According to LDA, tetragonal CoNiAl$_2$ (space group P4/mmm, #123) has a calculated band gap of 0.0 eV. According to DD-r2SCANH with spin-orbit coupling, rhombohedral gallium monotelluride (space group R3m, #160) has a calculated band gap of 1.0 eV. Measurements on GaTe (layered, C2/m) find a band gap of 1.66 eV (300 K). According to HSE06, BaZn2V2O8 (space group R-3) has a calculated band gap of 4.7 eV. At the r2SCAN level, NbNi9Al2 (space group P4/mmm) shows a calculated band gap of 0.0 eV. According to r2SCAN, orthorhombic ScZr$_7$ (space group Immm, #71) has a calculated band gap of 0.0 eV. According to HSE06, monoclinic CuAsOSe (space group P2$_1$, #4) has a calculated band gap of 1.7 eV. According to r2SCAN, tetragonal Sc$_2$NiAl$_8$ (space group P4/mmm, #123) has a calculated band gap of 0.0 eV. According to HSE06, triclinic GdCuW$_2$O$_8$ (space group P-1, #2) has a calculated band gap of 2.7 eV. According to BEEF-vdW, Fe2Pt2PdNi2 (space group C2/m) (+1% uniaxial strain along [001], other dimensions held) has a calculated band gap of 0.0 eV. At the HSE06 level, tetragonal Nb$_7$Cu (space group I4/mmm, #139) shows a calculated band gap of 0.0 eV. According to HSE06, triclinic In$_2$TaBr$_8$ (space group P-1, #2) has a calculated band gap of 1.2 eV. According to HSE06, monoclinic Cs$_3$Ca$_2$PaSe$_6$ (space group C2/m, #12) has a calculated band gap of 3.0 eV. According to r2SCANh, rhombohedral MgCaO$_2$ (space group R-3m, #166) (-2.4% (0001) biaxial strain, out-of-plane dimension fixed) has a calculated band gap of 5.9 eV. At the HSE06 level, Zn2GeSiN4 (space group I-42m) shows a calculated band gap of 3.2 eV. At the HSE06 level, monoclinic Tl$_3$SmY$_2$Se$_6$ (space group C2/m, #12) (remark: 4f levels left out) shows a calculated band gap of 1.7 eV. At the HSE06 level, monoclinic Rh$_3$Te$_2$ (space group P2$_1$/m, #11) shows a calculated band gap of 0.0 eV.